We ran DFT (r2SCAN) on Hf2WIn intermetallic (P4/mmm) and found that its ⟨ε_2^inter⟩ (800–2500 nm) is 19.
We ran PBEsol+DMFT at 600 K with a fixed double counting, paramagnetic on Ti2Fe3Si (P63/mmc) (double counting: fixed, bands: pbesol, kelvin: 600) and found that its energy gap from paramagnetic DMFT is 0.0 eV, its mass renormalisation factor within DMFT is 2.00, its DMFT Sommerfeld coefficient C_el/T per formula unit is 65.9 mJ/(mol K²), its largest long-lived local moment of the paramagnet along a single axis from dynamical mean-field theory is 0.75 Bohr magnetons and its maximum DMFT instantaneous local moment √⟨m_z²⟩ is 1.87 Bohr magnetons.
When potassium indium uranium chloride (KInUCl6) (P-31c) is calculated with r2SCAN+U, the valence band effective density of states N_v at 300 K is 1.5e+20 per cm³, the spacing between the uppermost valence band and the next one of like spin is 0.00 eV and the absolute VBM↑–VBM↓ separation is 0.39 eV.
When Co/a-HfSiO4 is calculated with r2SCAN with HSE06 band edges (remark: a learned potential made the glass; doubtful), the E_F − E_v at the interface is 4.314 eV.
When Si39C41 (I-4m2) is calculated with DFT (r2SCAN), the atomic volume is 10.4 A^3/atom.
We ran DFT (r2SCAN) on Ba4Pt9In13 (P-6m2) and found that its Ba 5p PDOS per atom integrated over occupied states is 5.9, its band center ε_5p − E_F of occupied Ba states is -13.48 eV, its Pt 5d PDOS per atom integrated over occupied states is 9.1, its band center ε_5d − E_F of occupied Pt states is -3.12 eV, its In 5s PDOS per atom integrated over occupied states is 1.2 and its band center ε_5s − E_F of occupied In states is -5.66 eV.
We ran DFT (r2SCAN) on Ca6CuZn5 intermetallic (Cmmm) and found that its ħω_p is 5.00 eV, its root-mean-square Fermi velocity is 6.07 ×10⁵ m/s, its figure of merit ρ_0λ is 13.0 ×10⁻¹⁶ Ω m², its minimum plasma frequency is 4.56 eV, its ω_p,max is 5.62 eV and its product of resistivity and electron mean free path along the most favourable axis is 10.9 ×10⁻¹⁶ Ω m².
We ran r2SCAN+rVV10 with HSE06 band edges on KI(110) on InP(110) and found that its valence band lineup (film measured from the substrate) is -1.87 eV and its conduction band lineup (film measured from the substrate) is 1.46 eV.